First-principles data

We ran GGA-PBEsol on NbW₂Si₆ in C222 and found that its unit cell volume is 245.2 Å³, its number of atoms in the cell is 18 and its volume per atom is 13.62 Å³.
We ran GGA-PBEsol on Sn₃PbSSeTe₂ in I4mm and found that its unit-cell volume (Z = 4) is 921.0 Å³ and its volume per atom is 28.78 Å³.
We ran PET-OMat-S (machine-learned potential) on Mg₂SnS₃ in P3̄m1 and found that its unit cell volume is 121.8 Å³ and its number of formula units Z is 1.
When Mg₃Ta₂N₄ in Pmn2₁ is calculated with r²SCAN, the unit cell volume (72 atoms) is 830.2 Å³ and the volume per atom is 11.53 Å³.